{"formula": "tetragonal Sn3CoNi12", "sg": "P4/mmm, tetragonal", "xc": "GGA-PBEsol", "density of states within about 0.4 eV of the Fermi energy [states/eV per atom]": 0.954, "spin polarization near the Fermi level [%]": -36.30, "max. atomic spin moment ms [μB]": 1.889}
{"formula": "monoclinic ordered Zr0.75Ti0.25Te2", "sg": "C2/m, monoclinic", "case": "neutral tellurium vacancy (site 4 of 4), simulation box of 24 atoms", "xc": "HSE06+D3(BJ)", "density of states within about 0.4 eV of the Fermi energy [states/eV per atom]": 0.353}
{"formula": "Cr3Si-type V3Ni", "case": "niobium on the vanadium site, 1 of 24 replaced", "xc": "HSE", "density of states within about 0.4 eV of the Fermi energy [states/eV per atom]": 0.826}
{"formula": "TiHf4NbC6", "sg": "P3m1", "case": "V substituting for Hf (site 1 of 4), 1 in 16", "xc": "HSE", "density of states within about 0.4 eV of the Fermi energy [states/eV per atom]": 0.156}